DFT results

compound, space group, functional, λep
As1 Li2 Pd1, "F-43m, No. 216", linear response in r2SCAN, 0.77
PaGa3, Pm-3m, linear response in PBEsol, 0.35
Li1 S4 Ti2, "C2/m, No. 12", linear response in PBEsol, 0.38
Re2 Y1, "Fd-3m, No. 227", linear response in PBEsol, 0.90
rock-salt HfC, Fm-3m, linear response in PBEsol, 0.18
Li1 Nb2 Se4, "R-3m, No. 166", linear response in PBEsol, 0.59
BaAl5, P6/mmm, linear response in PBEsol, 0.47
Cu1 Sb3, "R-3m, No. 166", linear response in PBEsol, 0.80